Computed values

crystal  symmetry  case  theory  minimum direct G0W0 band gap (HSE06 starting point) [eV]  excess of the smallest direct quasiparticle bandgap over the fundamental one in one-shot GW from HSE06 [eV]
La2SeF4  R-3m, no. 166  start: HSE06  G0W0@HSE06  5.71  0.00